Compound & Space group & System & Functional & Remark & Lattice contribution to the c-axis thermal conductivity at room temperature [W/mK] \\
\hline
cristobalite-type BPO4 & I-4 & - & DFT (PBEsol) & doubtful & 42.80 \\
Ge$_2$Si & I4$_1$/amd, tetragonal & biaxially strained by +2% in the (001) plane & DFT (PBEsol) & doubtful & 33.83 \\